{"formula": "antiferroelectric NaCN", "sg": "Pmmn", "xc": "DFT (r2SCAN)", "m_h* (∥ c) [m₀]": 2.1, "m*_h,b [m₀]": 2.4, "effective mass of holes in the a direction [m₀]": 10}
{"formula": "strontium terbium oxide (SrTb2O4)", "sg": "Pnma, no. 62", "xc": "DFT (r2SCAN)", "m_h* (∥ c) [m₀]": 2.9, "effective mass of holes in the a direction [m₀]": 3.1, "m*_h,b [m₀]": 3.9}
{"formula": "Cu2ZrTeSeS", "sg": "C2/m, no. 12", "xc": "DFT (r2SCAN)", "m*_h,b [m₀]": 0.11, "m* of holes at 5° from the c-axis [m₀]": 0.57, "m_h* (5° from a*) [m₀]": 3.6}
{"formula": "SrCa2CdF8", "sg": "Pmmm", "xc": "DFT (r2SCAN)", "m*_h,b [m₀]": 3.9, "effective mass of holes in the a direction [m₀]": 5.3, "m_h* (∥ c) [m₀]": 19}
{"formula": "lithium yttrium borate", "sg": "P2_1/c, no. 14", "xc": "DFT (r2SCAN)", "m*_h,b [m₀]": 1.2, "m_h* (9° from a*) [m₀]": 3.6, "m* of holes at 9° from the c-axis [m₀]": 4.5}
{"formula": "NaCaTiCl6", "sg": "C2/c", "xc": "r2SCAN+U+rVV10", "hole band mass in a direction inclined at 2° to [100] [m₀]": 4.9, "hole effective mass at 2 degrees from the direction perpendicular to the ab plane [m₀]": 16, "m*_h,b [m₀]": 40}
{"formula": "BaP2", "sg": "Pc", "xc": "r2SCAN+rVV10", "effective hole mass 12° away from the [101] direction [m₀]": 0.77, "m*_h,b [m₀]": 1.0, "m*_h (∥ [10−1]) [m₀]": 1.2}
{"formula": "radium lanthanum iron oxide (RaLa2Fe2O7)", "sg": "I4/mmm, no. 139", "xc": "r2SCAN+U", "hole eff. mass (ab plane) [m₀]": 0.77}
{"formula": "barium cerium nickel oxide (Ba2CeNiO5)", "sg": "Cmc2_1, no. 36", "xc": "r2SCAN+U", "effective mass of holes in the a direction [m₀]": 1.8, "m_h* (∥ c) [m₀]": 9.8}
{"formula": "Li3Y3SnS8", "sg": "R-3m", "xc": "DFT (r2SCAN)", "hole eff. mass (ab plane) [m₀]": 2.3, "m_h* (∥ c) [m₀]": 0.51}
{"formula": "potassium lanthanum manganese telluride (KLaMnTe3)", "sg": "Cmcm, no. 63", "xc": "r2SCAN+rVV10", "m*_h,b [m₀]": 1.1, "m_h* (∥ c) [m₀]": 2.8, "effective mass of holes in the a direction [m₀]": 2.8}
{"formula": "Ag3Br2Cl4", "sg": "C2/m", "xc": "r2SCAN+rVV10", "m*_h,b [m₀]": 0.91, "effective hole mass 3° away from the [101] direction [m₀]": 1.8, "effective hole mass 8° away from the [10−1] direction [m₀]": 3.8}
{"formula": "silver magnesium fluoride (Ag2Mg3F8)", "sg": "C2/m, no. 12", "xc": "DFT (r2SCAN)", "hole band mass in a direction inclined at 13° to [100] [m₀]": 13, "hole effective mass at 13 degrees from the direction perpendicular to the ab plane [m₀]": 23, "m*_h,b [m₀]": 41}
{"formula": "Ba2P2TeO9", "sg": "P-1, no. 2", "xc": "DFT (r2SCAN)", "effective hole mass 18° away from the [1−10] direction [m₀]": 2.6, "effective hole mass 10° away from the [10−1] direction [m₀]": 5.7, "effective hole mass 11° away from the [111] direction [m₀]": 16}
{"formula": "K4ReO4", "sg": "C2/m", "xc": "DFT (r2SCAN)", "hole band mass in a direction inclined at 21° to [100] [m₀]": 19, "m*_h,b [m₀]": 19, "hole effective mass at 21 degrees from the direction perpendicular to the ab plane [m₀]": 37}
{"formula": "Cd2TeSe", "sg": "P3m1, no. 156", "xc": "r2SCAN+rVV10", "hole eff. mass (ab plane) [m₀]": 0.58, "m_h* (∥ c) [m₀]": 2.3}